crystal & symmetry & theory & remark & result \\
\hline
Mn$_{16}$SnSi$_{15}$O$_{48}$ & P1, no. 1 & r²SCAN+U & - & largest atomic moment 4.24 μB; magnetisation 0.00 T; lead of parallel spins over the best other order -15 meV per magnetic atom \\
La2MnIrN4 & I41/acd & r2SCAN & - & largest atomic moment 1.93 μB; magnetisation 0.00 T; size of the spin polarisation at Fermi level 0.00 %; lead of parallel spins over the best other order -11 meV per magnetic atom \\
PdCr$_{2}$Se$_{4}$ & C2/m, no. 12 & r²SCAN+rVV10 & - & largest atomic moment 2.91 μB; magnetisation 0.00 T; size of the spin polarisation at Fermi level 0.00 %; lead of parallel spins over the best other order -24.8 meV per magnetic atom \\
Cr$_{3}$Ni$_{2}$C & P4$_{1}$32, no. 213 & r2SCAN & - & largest atomic moment 1.99 μB; magnetisation 0.00 T; size of the spin polarisation at Fermi level 0.00 %; lead of parallel spins over the best other order -125 meV per magnetic atom \\
Sc$_{7}$Ga$_{2}$Te$_{2}$ & C2/m, no. 12 & r²SCAN+rVV10 & the magnetic order is undecided & largest atomic moment 0.27 μB; magnetisation 0.12 T; size of the spin polarisation at Fermi level 18 %; lead of parallel spins over the best other order 0.0 meV per magnetic atom \\
Fe$_{2}$Au$_{5}$As$_{3}$ & P1, no. 1 & r²SCAN+rVV10 & - & largest atomic moment 2.97 μB; magnetisation 0.01 T; size of the spin polarisation at Fermi level 2 %; lead of parallel spins over the best other order -10 meV per magnetic atom \\
U$_{2}$OsC$_{2}$ & I4/mmm, no. 139 & r2SCAN & - & largest atomic moment 0.91 μB; magnetisation 0.00 T; size of the spin polarisation at Fermi level 0.00 %; lead of parallel spins over the best other order -18 meV per magnetic atom \\
YZrIrO$_{6}$ & Pca2$_{1}$, no. 29 & r2SCAN & - & largest atomic moment 0.57 μB; magnetisation 0.00 T; lead of parallel spins over the best other order -77 meV per magnetic atom \\
Ca$_{3}$GaO & Pm$\bar{3}$m, no. 221 & r2SCAN & - & largest atomic moment 0.22 μB; magnetisation 0.00 T; size of the spin polarisation at Fermi level 0.00 %; lead of parallel spins over the best other order -12.4 meV per magnetic atom \\
SrLa2MnO6 & Cmcm & r²SCAN+U & - & largest atomic moment 2.57 μB; magnetisation 0.00 T; lead of parallel spins over the best other order -44 meV per magnetic atom \\
FeScGeSe$_{5}$ & P2$_{1}$/m, no. 11 & r²SCAN+rVV10 & - & largest atomic moment 3.32 μB; magnetisation 0.00 T; lead of parallel spins over the best other order -401 meV per magnetic atom \\
Ca$_{2}$VO$_{3}$ & P$\bar{3}$m1, no. 164 & r²SCAN+U & - & largest atomic moment 2.22 μB; magnetisation 0.00 T; lead of parallel spins over the best other order -101 meV per magnetic atom \\